{"compound": "CCrTa", "space_group": "P3m1, No. 156", "system": "-0.75% (11-20) biaxial strain", "method": "r2SCAN meta-GGA", "lattice strain Δd/d0 of the (11-20) planes [%]": 0.419}